First-principles data

WO2(TeO3) [Cc] by r2SCAN meta-GGA -> me* along c 1.0 m0, conduction-band effective mass along b 4.3 m0, electron effective mass perpendicular to the bc plane 12 m0